formula	space group	theory	result
Ag5Se	P-62m	DFT-r2SCAN	partial DOS of Ag 4d states at EF per eV and Ag atom 0.028; partial DOS of Se 4p states at EF per eV and Se atom 0.25
Mn13Si2	P-1	DFT-r2SCAN	partial DOS of Mn 3d states at EF per eV and Mn atom 0.60; partial DOS of Si 3p states at EF per eV and Si atom 0.16